Computed values

[GGA-PBE] chalcopyrite LiGaTe2 in I-42d: volume = 31 Å³ per atom